Simulation summary

Task: estimate the r2SCAN result for YRhZn [Cmcm].
Answer: wavelength of the dip in R(λ) 480 nm and reflectance at the dip 45 %

Task: estimate the PBEsol result for Na2ThSb2 [P-3m1] (+0.75% shear strain between [1-100] and [11-20]).
Answer: calculated direct gap E_g,dir 1.108 eV

Q: What does r2SCAN+rVV10 give for TlPbSeCl [R3m]?
A: The electron effective mass m_n* (density of states) is 1.1 m0, the N_C (300 K) is 2.7e+19 cm⁻³, the spacing of the two lowest CBs is 2.01 eV, the hole effective mass m_h* is 0.40 m0, the DOS effective mass m*_DOS (holes) is 0.39 m0 and the valence-band effective DOS at room temperature is 6.2e+18 cm⁻³.

Q: What does r2SCAN+rVV10 give for RbNiNpS3 [P21/m]?
A: The density of states at the Fermi level is 0.23 per eV per atom.

Task: estimate the r2SCAN+rVV10 result for TlZnInI4 [P2_1/m].
Answer: normalized first moment of the occupied In 5s projected density of states about the VBM -2.64 eV, In 5p electron count per atom (filled states) 0.9, I 5p electron count per atom (filled states) 5.4 and normalized first moment of the occupied I 5p projected density of states about the VBM -1.84 eV

Task: estimate the HSE06 result for Ac3Ga2CrO9 [P-3m1].
Answer: calculated smallest valence-to-conduction band separation at the same k-point 4.63 eV and calculated E_g (with SOC) 4.61 eV

Task: estimate the r2SCAN with HSE06 band edges result for Ti on Ta's site in B-Ta2O5 [C2/c].
Answer: ε(-1/-2) − E_v 4.38 eV and E_c − ε(-1/-2) 0.31 eV

Task: estimate the r2SCAN result for BaC4O4(112) surface [I4/mcm] (O termination above CO2, from the bulk band edges).
Answer: surface ionization potential (IP) 5.80 eV

Q: What does DD-RSH-CAM give for cubic CaZrF6 [Fm-3m] (+2.4% biaxial strain in the (001) plane)?
A: The calculated direct gap E_g,dir is 14.28 eV.

Task: estimate the r2SCAN+rVV10 result for YInSn2Br8 [P2/m].
Answer: mean Bader atomic volume of yttrium 15.0 Å³, mean Bader atomic volume of indium 29.7 Å³, mean Bader atomic volume of tin 24.3 Å³ and mean Bader atomic volume of bromine 40.0 Å³

Q: What does r2SCAN give for Ca3(BH4)3(BO3) [Cmc2_1]?
A: The elastic constant C44 is 20.8 GPa, the elastic constant C55 is 23.2 GPa and the elastic constant C66 is 25.2 GPa.

Task: estimate the r2SCAN+rVV10 result for RbSnPS4 [P2_1/m].
Answer: mean atomic volume 25.6 Å³ per atom

Task: estimate the r2SCAN result for LaPd2As2 [P4/nmm].
Answer: color coordinate L* 72, a* coordinate in CIELAB color space -1, b* (CIELAB color) -2 and C*_ab 2

Q: What does r2SCAN give for MgHf2Ga9 [P4/mmm]?
A: The spectral extent of optical hyperbolicity is 0.00 eV and the absorptive part ε_2 of the interband dielectric function averaged from 800 to 2500 nm is 59.

Q: What does r2SCAN+rVV10 shifted to the HSE06 gap give for HgIn4I2Br2 [C2/m]?
A: The principal refractive index at 589 nm (axis inclined 5° to c) is 2.94, the refractive index for 589 nm light polarised parallel to the b-axis is 3.59 and the refractive index (589 nm, nearly ⊥ bc plane) is 3.58.

Task: estimate the r2SCAN+rVV10 result for Y6CoBr10 [P-1].
Answer: conduction-band effective mass 31.00 m0

Q: What does r2SCAN+rVV10 give for Ba6PS2I3 [C2/m]?
A: The ρ × λ (worst axis) is 40.7 ×10⁻¹⁶ Ω m².

Q: What does a dielectric-dependent hybrid + SOC give for SrZr0.25Ti0.75O3/Na0.5Ag0.5NbO3 on NdGaO3(001) (remark: this method failed a lab check: barrier for electrons)?
A: The conduction band offset E_c(second layer) − E_c(first layer) is -0.539 eV.

Q: What does r2SCAN give for In2SnO5 [Pnma]?
A: The mean atomic volume is 12.6 Å³ per atom.

Q: What does r2SCAN+rVV10 give for La4SbAs2Te [P2/m]?
A: The E_f is -1.80 eV/atom.

Q: What does r2SCAN give for ordered Pd3Sn0.75Ge0.25 [P4/mmm]?
A: The Pd–Ge nearest-neighbor distance is 2.74 Å, the closest Pd–Pd contact distance is 2.74 Å and the Pd–Sn nearest-neighbor distance is 2.81 Å.

Q: What does r2SCAN give for NaRhSn [Pnma]?
A: The shear modulus G is 22 GPa and the Young's modulus is 61 GPa.

Q: What does r2SCAN give for Sr2CaInC [P4/mmm]?
A: The lowest q = 0 optical phonon frequency ν_opt (minus sign if imaginary) is 52.78 cm-1.

Q: What does r2SCAN give for HfPd8Ga2 [C2/m]?
A: The mean Bader atomic volume of hafnium is 12.5 Å³, the mean Bader atomic volume of palladium is 16.5 Å³ and the mean Bader atomic volume of gallium is 11.6 Å³.

Q: What does r2SCAN give for Hf4Fe3Cu [P4/mmm]?
A: The color coordinate L* is 74, the a* coordinate in CIELAB color space is -1, the b* (CIELAB color) is 1 and the C*_ab is 2.

Task: estimate the r2SCAN with HSE06 band edges result for Mg_Ga in Mg2GaSbN4 [Pmn2_1] (remark: further charges may be stable).
Answer: number of unpaired electrons per defect of charge 0 1 and number of unpaired electrons per defect of charge -1 0.00

Q: What does r2SCAN give for Hf2Ru3Ga [P4/mmm]?
A: The Fermi-level DOS including spin-orbit effects is 0.35 per eV per atom.

Task: estimate the r2SCAN result for Sr3Sn4 [Cmcm].
Answer: unscreened free-electron (Drude) plasma energy 2.23 eV, minimum principal-axis bare plasma energy ħω_p,min 1.57 eV, lowest plasmon energy ħω_pl 11.39 eV, fraction of incident sunlight absorbed by an opaque specimen 50 %, daylight transmission at 10 nm thickness 24 % and spectral extent of optical hyperbolicity 0.00 eV

Q: What does r2SCAN+U give for NiRhTaO6 [P4_2nm]?
A: The square root of the per-axis mean-square displacement (MSD) of Ni at 298 K is 0.063 Å, the square root of the per-axis mean-square displacement (MSD) of Rh at 298 K is 0.057 Å, the square root of the per-axis mean-square displacement (MSD) of Ta at 298 K is 0.071 Å and the square root of the per-axis mean-square displacement (MSD) of O at 298 K is 0.074 Å.

Task: estimate the r2SCAN+rVV10 result for La4AsP2Te [P2/m].
Answer: reflectivity (450 nm) 32 %, reflectivity (550 nm) 30 %, reflectivity (633 nm) 30 % and reflectivity (650 nm) 30 %

Q: What does r2SCAN give for ordered Hf0.25Ti0.75O2 [C222]?
A: The E_f is -3.49 eV/atom.

Task: estimate the r2SCAN result for CuGaRhO4 [P4_122] (at 300 K).
Answer: κ_ph 4.9 W/(m·K), isotopically pure lattice thermal conductivity 4.9 W/(m·K), phonon thermal conductivity κ_ph in grains of size 100 nm 3.0 W/(m·K), lattice thermal diffusivity α_L 1.6 mm²/s, C_V per unit volume 3.00 MJ/(m³ K) and specific-heat-weighted anharmonic phonon linewidth in percent of frequency 2.7